Calculated properties

compound  space group  measured  theory  result
tetragonal LaPtSi3  I4mm  -  PBEsol, harmonic, at constant volume  harmonic lattice specific heat at 298 K computed with the PBEsol functional 112.5 J/(mol K)
hexagonal LiO  P6_3/mmc  heat capacity 16.9 cal/(mol K) for Li2O2 (hexagonal, 298 K)  GGA-PBEsol  frequency of the lowest Γ-point optical mode (negative values denote imaginary frequencies) 134.4 cm-1; mean coefficient of linear thermal expansion at T = 300 K 24.39 10⁻⁶/K; linear thermal expansion coefficient perpendicular to the c axis at 300 K 26.02 10⁻⁶/K; linear expansion coefficient α∥c at 300 K 21.12 10⁻⁶/K; Grüneisen parameter at 300 K 1.498; heat capacity at constant pressure (300 K) 2.289 k_B per atom
LaTc4Si2  Cmmm  -  a learned potential, harmonic, at constant volume, on a structure that the potential relaxed and DFT didn't  MLIP harmonic CV(298 K) 157.5 J/(mol K)
cubic ordered K0.5Na0.5F  Fd-3m  -  PBEsol, harmonic  ratio of upper to lower edge frequency of the lowest phonon band gap (PBEsol, 1 if no gap) 1; phonon zero-point energy (ZPE) with the PBEsol functional 33.9 meV/atom; harmonic lattice entropy at 298 K from PBEsol phonons 61.2 J/(mol K); harmonic lattice specific heat at 298 K computed with the PBEsol functional 46.6 J/(mol K)